Computed values

* BiZrO$_{4}$ [P$\bar{1}$]: r2SCAN meta-GGA electron Fröhlich parameter α$_{e}$ 2.24, conduction-band polaron binding energy 147 meV, polaron mass for electrons 1.7 m0, Fröhlich coupling constant α for holes 3.29, hole polaron stabilization energy 220 meV, hole polaron effective mass 5.0 m0